Simulation summary

With HSE06 + SOC, we obtain for holes in the valence band of Ba3SrY2Sb2O12 [R3, No. 146] a maximum power factor divided by relaxation time at room temperature of 27 ×10¹⁰ W/(m K² s), a maximum power factor divided by relaxation time at 600 K of 35 ×10¹⁰ W/(m K² s) and a maximum power factor divided by relaxation time at 900 K of 39 ×10¹⁰ W/(m K² s).
With r2SCAN, we obtain for DyHf3Ir2 [Pmc21] an intermediate principal plasma energy normalized to the largest of 0.76, a total solar absorptance of a smooth, flat surface of 50 %, a visible light transmittance of a film 10 nm thick of 26 %, a −ε_1/ε_2 at 800 nm of 0.00, a reflectivity at 800 nm of 47 % and an absolute reflectance anisotropy between polarizations at 800 nm of 5 points.
Calculations on Pt7GaGe2 [I4/mmm] with r2SCAN yield a 5d-projected local density of states at the Fermi level per eV per platinum atom of 0.37, a 4s-projected local density of states at the Fermi level per eV per gallium atom of 0.053, a 4p-projected local density of states at the Fermi level per eV per gallium atom of 0.19, a 4s-projected local density of states at the Fermi level per eV per germanium atom of 0.066 and a 4p-projected local density of states at the Fermi level per eV per germanium atom of 0.26.
Calculations on a Sr_{K} center in potassium tetrahydridoborate [P42/nmc, No. 137] with r²SCAN with HSE06 band edges yield a (1+/0) thermodynamic transition level above the valence band edge of 6.80 eV and a (1+/0) thermodynamic transition level below the conduction band edge of 0.60 eV.
With HSE06, we obtain for H_{i}–F_{O} in hafnium(IV) oxide [Pca21, No. 29] a metastable (1−/2−) thermodynamic transition level above the valence band edge of 5.05 eV and a metastable (1−/2−) thermodynamic transition level below the conduction band edge of 1.04 eV.
With r²SCAN+rVV10, we obtain for Rb8Au2O3 [C2/m, No. 12] a c-axis hole effective mass of 6.7 m_e and a hole eff. mass (b direction) of 11 m_e.
Calculations on Y3Pt2Ge3 [Cmcm, No. 63] with r2SCAN yield a 4d-projected local density of states at the Fermi level per eV per yttrium atom of 0.30, a 5d-projected local density of states at the Fermi level per eV per platinum atom of 0.14, a 4s-projected local density of states at the Fermi level per eV per germanium atom of 0.015 and a 4p-projected local density of states at the Fermi level per eV per germanium atom of 0.18.
Calculations on n-type conduction in barium disilicate [Pnma, No. 62] with r²SCAN + SOC yield a maximum power factor divided by relaxation time at room temperature of 2.8 ×10¹⁰ W/(m K² s), a maximum power factor divided by relaxation time at 600 K of 8.1 ×10¹⁰ W/(m K² s) and a maximum power factor divided by relaxation time at 900 K of 14 ×10¹⁰ W/(m K² s).
Calculations on YMn8Fe4 [Cm, No. 8] with r2SCAN yield a largest phonon frequency in the Brillouin zone of 323 1/cm, an average phonon frequency of 186 1/cm, a Debye temperature from the mean lattice vibrational frequency of 356 K, a largest phonon DOS gap of 0 1/cm, a vibrational zero-point energy of 34.5 meV per atom and a gravimetric heat capacity at constant volume (298 K) of 0.402 J/g·K.
With r²SCAN+rVV10, we obtain for C14H12O8Zn2 [I41/a, No. 88] an O 2p orbital occupancy per atom of 4.8 and a normalized first moment of the occupied O 2p projected density of states about the VBM of -3.36 eV.
With HSE06, we obtain for S_{O}–Ga_{Si} in alpha-quartz silicon(IV) oxide [P3221, No. 154] (remark: Ga_Si–S_O(+3) has rearranged away from the named sites; Ga_Si–S_O(+3) may not be converged; shallow levels aren't counted) a highest thermodynamically stable charge state of 3 e.
Calculations on Ba14SrPt [Amm2, No. 38] with r2SCAN yield a formation energy of -0.08 eV atom⁻¹.
Calculations on Ta2MoN3 [P-62c] with HSE06 yield a lowest zone-center optical phonon frequency (negative if imaginary) of 143.6 1/cm.
Calculations on BaAg2Ga2 [I4/mmm] with r2SCAN yield a 5d-projected local density of states at the Fermi level per eV per barium atom of 0.58, a 4d-projected local density of states at the Fermi level per eV per silver atom of 0.061, a 4s-projected local density of states at the Fermi level per eV per gallium atom of 0.053 and a 4p-projected local density of states at the Fermi level per eV per gallium atom of 0.62.
Calculations on Sc2Pt2In3Ge [Cm, No. 8] with r2SCAN yield a ρλ along the worst axis of 33.3 ×10⁻¹⁶ Ω m².
Calculations on ScTaB4 [Immm, No. 71] with r2SCAN yield a hyperbolic bandwidth of 0.00 eV and a mean imaginary dielectric constant ε₂ due to interband transitions at wavelengths of 800 to 2500 nm of 33.
Calculations on monoclinic yttrium sesquioxide with G0W0 with the Bethe-Salpeter equation (from r²SCAN) yield a lowest direct excitonic transition energy from G₀W₀ and the Bethe–Salpeter equation of 5.71 eV and a calculated excitonic binding energy entering the optical bandgap of 0.75 eV.
Calculations on Ra2Ca2Bi2O [I4/mmm, No. 139] with r²SCAN+rVV10 yield a conduction-band effective mass of 0.22 m_e.
Calculations on Hf6CoGa2 (11-20) [P-62m, No. 189] (2 Hf termination above CoGa2) with r2SCAN yield a vacuum work function of 3.51 eV.
Calculations on U3Fe2Ge7 [Cmmm, No. 65] with r2SCAN yield a ρλ along the worst axis of 67.1 ×10⁻¹⁶ Ω m² and a transport spin polarisation of -40 %.
Calculations on Bi3SbS3Te3 [Pm, No. 6] with r²SCAN+D3(BJ)-ATM yield a calculated band gap of 0.69 eV.
With r2SCAN, we obtain for RhPtGa4 [I41/amd, No. 141] a 4d-projected local density of states at the Fermi level per eV per rhodium atom of 0.48, a 5d-projected local density of states at the Fermi level per eV per platinum atom of 0.23, a 4s-projected local density of states at the Fermi level per eV per gallium atom of 0.052 and a 4p-projected local density of states at the Fermi level per eV per gallium atom of 0.33.
Calculations on LaPtI [P-3m1, No. 164] (biaxially strained by +1.5% in the (0001) plane) with rVV10 yield a lowest zone-center optical phonon frequency (negative if imaginary) of 43.19 1/cm.
With r²SCAN+rVV10, we obtain for lanthanum fluoroselenide [Pnma, No. 62] a shear modulus G of 17.3 GPa, a Young modulus of 47.7 GPa, a Poisson's ratio ν of 0.37, a density of 5.22 g/cc, a hydrostatic bulk modulus of 62.0 GPa and an A^U of 2.2.
Calculations on SbOF3 [P212121, No. 19] with r2SCAN yield a Pugh ratio (K/G) of 1.45, a longitudinal sound velocity of 4.28 km/s, a transverse speed of sound of 2.57 km/s, a mean sound velocity v_m of 2.84 km/s, a Debye characteristic temperature of 358 K and a minimum lattice thermal conductivity of 0.94 W/(m·K).
Calculations on Hg2CdSeS2 [Cmc21, No. 36] with r²SCAN + SOC (remark: The undoped crystal's own electrons and holes change the coefficient by 10 μV/K or more up to 10¹⁹ per cm³ at 600 K and up to 10²⁰ at 900 K, and the second set's often at heavier doping and lower temperature too. Those values, of which some even have their sign reversed, hang on the gap, and on giving electrons and holes the same relaxation time. r2SCAN usually makes a gap too narrow. HSE06 gives these bands a gap of 0.79 eV) yield an undoped electrical conductivity over relaxation time along the a axis at room temperature of 0.0071 ×10¹⁸ per Ω m s, an undoped electrical conductivity over relaxation time along the a axis at 600 K of 0.25 ×10¹⁸ per Ω m s, an undoped electrical conductivity over relaxation time along the a axis at 900 K of 0.95 ×10¹⁸ per Ω m s, a b-axis electrical conductivity per relaxation time σ/τ of the undoped material at room temperature of 0.0077 ×10¹⁸ per Ω m s, a b-axis electrical conductivity per relaxation time σ/τ of the undoped material at 600 K of 0.27 ×10¹⁸ per Ω m s and a b-axis electrical conductivity per relaxation time σ/τ of the undoped material at 900 K of 1.0 ×10¹⁸ per Ω m s.
Calculations on La2CoN [Immm, No. 71] with r²SCAN+rVV10 yield a shear modulus G of 22.2 GPa, a Young modulus of 58.8 GPa, a Poisson's ratio ν of 0.32, a density of 6.09 g/cc, a hydrostatic bulk modulus of 48.6 GPa and an A^U of 4.5.
Measurements on NaBH4 (Fm-3m) find a formation enthalpy of -191 kJ/mol. With r2SCAN, we obtain for β-sodium tetrahydridoborate [P42/nmc, No. 137] a formation energy of -0.38 eV atom⁻¹.
With r2SCAN, we obtain for rock-salt NaF [Fm-3m] (+3% biaxial strain in the (111) plane) an E_strained − E_unstrained of 6.196 meV per atom and a ⟨σ_∥⟩ (tension positive) of 2.823 GPa.
Calculations on LaIr3B2 [P6/mmm, No. 191] with r2SCAN yield an ω_p (E ∥ a) of 3.5 eV and a c-axis plasma frequency of 4.8 eV.
Calculations on HfTa4Mo [C2/m, No. 12] with r2SCAN yield a density of states at the Fermi energy including spin-orbit interaction of 1.16 per eV per atom.
Calculations on a H_{i} center in post-aragonite barium carbonate (growth conditions giving the lowest defect formation energy) with r²SCAN with HSE06 band edges yield a formation energy for E_F in the middle of the band gap of 1.96 eV.